Simulation summary

## antifluorite dicalcium germanide, +1.5% (001) biaxial strain
DFT-LDA results
theoretical VBM–CBM gap: 0.52 eV

## tetragonal Fe3Mn (space group I4/mmm, no. 139)
r2SCAN meta-GGA results
first-neighbor distance r(Fe–Fe): 2.52 Å
nearest-neighbour bond length d(Mn–Fe): 2.54 Å